Simulation summary

Compound; Space group; Case; Method; Remark; Result; experiment
MnSO4·H2O; C2/c; -; r2SCAN+U and HSE06; -; "high-frequency relative permittivity 2.52; ε0 − ε∞ 4.61; index of refraction (n) 1.59; refractive index anisotropy (Δn) 0.081; reflectivity below the band gap 0.052; αel 7.76 Å³ per formula unit"; refractive index = 1.595 (szmikite, at 589 nm, single value)
ZrP2S6; P42/m; -; r2SCAN meta-GGA; -; "high-frequency relative permittivity 5.66; ε0 − ε∞ 3.16; index of refraction (n) 2.38; refractive index anisotropy (Δn) 0.386; reflectivity below the band gap 0.166; αel 32.0 Å³ per formula unit"; -
YScO2(O2); Cm; -; HSE06 hybrid DFT; -; "high-frequency relative permittivity 3.88; index of refraction (n) 1.97; refractive index anisotropy (Δn) 0.155; reflectivity below the band gap 0.106; αel 8.22 Å³ per formula unit"; -
NbN2F5; Imm2; -; r2SCAN and r2SCAN+rVV10; -; "high-frequency relative permittivity 2.08; ε0 − ε∞ 1.51; index of refraction (n) 1.44; refractive index anisotropy (Δn) 0.058; reflectivity below the band gap 0.033; αel 8.10 Å³ per formula unit"; -
RbLaSiS4; Pnma; -; r2SCAN and r2SCAN+rVV10; has imaginary modes; "high-frequency relative permittivity 4.34; index of refraction (n) 2.08; refractive index anisotropy (Δn) 0.239; reflectivity below the band gap 0.123; αel 23.2 Å³ per formula unit; highest infrared-active longitudinal optical mode frequency 588 cm⁻¹"; -
Cu3NbTeSe3; R3m; -; r2SCAN meta-GGA; -; "high-frequency relative permittivity 7.45; ε0 − ε∞ 0.29; index of refraction (n) 2.73; refractive index anisotropy (Δn) 0.048; reflectivity below the band gap 0.215; αel 30.8 Å³ per formula unit"; -
CuAlGe2P4; I-42m; -; HSE06+D3; -; "high-frequency relative permittivity 10.45; lowest zone-center optical phonon frequency 108 cm⁻¹; wavenumber of the highest vibrational mode at the Brillouin zone center with TO–LO splitting 490 cm⁻¹"; -
CrSbF10; P2_1/c; -; HSE06 hybrid DFT; -; "high-frequency relative permittivity 2.31; index of refraction (n) 1.52; refractive index anisotropy (Δn) 0.005; reflectivity below the band gap 0.043; αel 11.2 Å³ per formula unit"; -
Mg3MoO6; R-3; -; HSE06 hybrid DFT; -; "high-frequency relative permittivity 3.98; index of refraction (n) 2.00; refractive index anisotropy (Δn) 0.043; reflectivity below the band gap 0.110; αel 12.9 Å³ per formula unit"; -
CoBr2·2H2O; C2/m; -; HSE06 hybrid DFT; -; "high-frequency relative permittivity 3.13; index of refraction (n) 1.77; refractive index anisotropy (Δn) 0.139; reflectivity below the band gap 0.077; αel 12.1 Å³ per formula unit"; -
monoclinic NiWO4; -; -; PBEsol+U; -; "high-frequency relative permittivity 5.44; ε0 − ε∞ 9.83; index of refraction (n) 2.33; refractive index anisotropy (Δn) 0.145; reflectivity below the band gap 0.160; αel 9.17 Å³ per formula unit"; -
SrNi(SO4)2; R-3; -; HSE06 hybrid DFT; -; "high-frequency relative permittivity 2.82; index of refraction (n) 1.68; refractive index anisotropy (Δn) 0.023; reflectivity below the band gap 0.064; αel 12.6 Å³ per formula unit"; -
calcium-ferrite-type CaCo2O4; -; -; r2SCAN+U; -; "high-frequency relative permittivity 6.26; ε0 − ε∞ 4.06; index of refraction (n) 2.50; refractive index anisotropy (Δn) 0.159; reflectivity below the band gap 0.184; αel 9.94 Å³ per formula unit"; -
KHgP3O9; P2_12_12_1; -; r2SCANh; -; "high-frequency relative permittivity 2.60; lowest zone-center optical phonon frequency 36 cm⁻¹; wavenumber of the highest vibrational mode at the Brillouin zone center with TO–LO splitting 1327 cm⁻¹"; -
NbVF6; Fm-3m; -; HSE06 hybrid DFT; -; "high-frequency relative permittivity 2.69; index of refraction (n) 1.64; refractive index anisotropy (Δn) 0.000; reflectivity below the band gap 0.059; αel 11.3 Å³ per formula unit"; -
CoMoO3(SeO3)·H2O; P-1; -; HSE06 hybrid DFT; -; "high-frequency relative permittivity 3.74; index of refraction (n) 1.93; refractive index anisotropy (Δn) 0.146; reflectivity below the band gap 0.101; αel 15.5 Å³ per formula unit"; -
HoHSe; P-6m2; -; r2SCAN meta-GGA; -; "high-frequency relative permittivity 7.87; ε0 − ε∞ 5.66; index of refraction (n) 2.80; refractive index anisotropy (Δn) 0.007; reflectivity below the band gap 0.225; αel 8.09 Å³ per formula unit"; -
Ca3ZnON2; P4/mmm; -; HSE06 hybrid DFT; -; "high-frequency relative permittivity 4.67; index of refraction (n) 2.16; refractive index anisotropy (Δn) 0.199; reflectivity below the band gap 0.135; αel 14.0 Å³ per formula unit"; -
Gd5Y11O24; P1; -; r2SCAN and HSE06; -; "high-frequency relative permittivity 3.61; ε0 − ε∞ 9.42; index of refraction (n) 1.90; refractive index anisotropy (Δn) 0.001; reflectivity below the band gap 0.096; αel 67.5 Å³ per formula unit"; -
C22H18Cl4O4; C2/m; -; r2SCAN+rVV10 shifted to the HSE06 gap; -; "high-frequency relative permittivity 6.64; long-wavelength refractive-index anisotropy 1.270; double refraction for 589 nm light 2.881; energy at which direct absorption first reaches 1 per micrometre 0.72 eV; calculated energy difference ΔE (absorption onset minus band gap) 0.01 eV; energy at which direct absorption first reaches 10 per micrometre 0.72 eV"; -
Cs2NaErF6 double perovskite; -; -; HSE06 hybrid DFT; -; "high-frequency relative permittivity 2.18; index of refraction (n) 1.48; refractive index anisotropy (Δn) 0.000; reflectivity below the band gap 0.037; αel 12.2 Å³ per formula unit"; -
Ag3FeF8; P1; -; HSE06 hybrid DFT; -; "high-frequency relative permittivity 4.90; index of refraction (n) 2.21; refractive index anisotropy (Δn) 0.853; reflectivity below the band gap 0.143; αel 26.6 Å³ per formula unit"; -
SrBi2HfO6; R3; -; HSE06 hybrid DFT; -; "high-frequency relative permittivity 4.75; index of refraction (n) 2.18; refractive index anisotropy (Δn) 0.059; reflectivity below the band gap 0.138; αel 20.9 Å³ per formula unit"; -
NaNdFeWO6; P2_1; -; HSE06 hybrid DFT; -; "high-frequency relative permittivity 4.42; index of refraction (n) 2.10; refractive index anisotropy (Δn) 0.101; reflectivity below the band gap 0.126; αel 15.4 Å³ per formula unit"; -
palmierite-type Ba3Nb2O8; -; -; HSE06 hybrid DFT; -; "high-frequency relative permittivity 3.42; index of refraction (n) 1.85; refractive index anisotropy (Δn) 0.033; reflectivity below the band gap 0.089; αel 24.1 Å³ per formula unit"; -
MgAl2O4; Cmcm; -; HSE06 hybrid DFT; -; "high-frequency relative permittivity 3.07; lowest zone-center optical phonon frequency 115 cm⁻¹; wavenumber of the highest vibrational mode at the Brillouin zone center with TO–LO splitting 876 cm⁻¹"; MgAl2O4 (Fd-3m): electronic permittivity = 2.96 (square of refractive index)
rhombohedral Sb2Te3; -; at the r2SCAN+rVV10 geometry; r2SCAN+rVV10 with independent particles and G0W0's gap; -; high-frequency relative permittivity 38.1; electronic permittivity = 51 (in the basal plane, 300 K, infrared reflectance)
SnV3O8; P1; -; PBEsol+U; -; "high-frequency relative permittivity 8.87; ε0 − ε∞ 17.2; index of refraction (n) 2.98; refractive index anisotropy (Δn) 0.299; reflectivity below the band gap 0.247; αel 21.4 Å³ per formula unit"; -
MgCd2ZnO4; Imma; -; HSE06 hybrid DFT; -; "high-frequency relative permittivity 4.44; index of refraction (n) 2.11; refractive index anisotropy (Δn) 0.001; reflectivity below the band gap 0.127; αel 11.5 Å³ per formula unit"; -
In2WO6; P42/mnm; -; r2SCAN meta-GGA; -; "high-frequency relative permittivity 5.02; ε0 − ε∞ 22.2; index of refraction (n) 2.24; refractive index anisotropy (Δn) 0.117; reflectivity below the band gap 0.147; αel 15.2 Å³ per formula unit"; -
Ba2FeTaO6; Fm-3m; -; HSE06 hybrid DFT; -; "high-frequency relative permittivity 4.83; index of refraction (n) 2.20; refractive index anisotropy (Δn) 0.000; reflectivity below the band gap 0.140; αel 17.9 Å³ per formula unit"; -
NaCl-type RbI; -; -; HSE06 hybrid DFT; -; "high-frequency relative permittivity 2.68; index of refraction (n) 1.64; refractive index anisotropy (Δn) 0.000; reflectivity below the band gap 0.058; αel 8.34 Å³ per formula unit"; electronic permittivity = 2.61 (low temperature), refractive index = 1.647 (single crystal, at 589 nm, 298 K)